| Formula | Space group | Method | Result |
|---|---|---|---|
| Sr2ZnIn8 | P4/mmm | DFT-r2SCAN | cell volume (11 atoms) 296.1 Å³ |
| C14H19NO3S | P-1 | r2SCAN+rVV10 | cell volume 624.7 Å³; number of formula units Z 2; volume per atom 8.220 Å³ |
| AlB2-type tungsten diboride | - | PET-OMAD-S (machine-learned potential) | cell volume (3 atoms) 26.09 Å³ |
| ScInAlN3 | Imm2 | DFT-PBE | cell volume 133.2 Å³; number of formula units Z 2 |
| rhombohedral potassium iodate | R3m | DFT-r2SCAN | cell volume (hexagonal axes) 268.1 Å³; number of atoms in the cell 15 |
| ZnIrP2 | R3m | PET-OMat-S (machine-learned potential) | cell volume (hexagonal axes, Z = 3) 231.1 Å³ |
| ordered Mg0.25Cd0.5Hg0.25Se0.25Te0.75 | Cm | DFT (LDA) | cell volume (16 atoms) 507.2 Å³ |
| ordered Ge0.125Si0.875 | R3 | GFN1-xTB (tight binding) | cell volume (hexagonal axes) 491.5 Å³; number of atoms in the cell 24 |
| CuGe2O5 | P-1 | MACE-MPA-0+D3(BJ) (machine-learned potential) | cell volume 169.6 Å³; number of formula units Z 2 |
| dirubidium carbonate (Rb2CO3) | P21/c | rVV10 | cell volume 424.3 Å³; number of atoms in the cell 24 |
| LaAgMg4In | P4/mmm | PBEsol+D3(BJ) | cell volume 161.3 Å³; number of atoms in the cell 7; volume per atom 23.04 Å³ |
| KAuGa3 | I4mm | r2SCAN+rVV10 | cell volume (Z = 2) 213.4 Å³ |
| TiRuNiAl | P4mm | DFT-r2SCAN | cell volume (4 atoms) 53.22 Å³ |
| BaMg2Ge2 | Fmmm | BEEF-vdW | cell volume 508.5 Å³; number of formula units Z 4 |
| PtZr2S3Se3 | R3 | DFT (LDA) | cell volume (hexagonal axes) 574.3 Å³; number of atoms in the cell 27; volume per atom 21.27 Å³ |
| Hf2ZrSe4Te2 | Cm | r2SCAN+D3(BJ) | cell volume (18 atoms) 491.1 Å³ |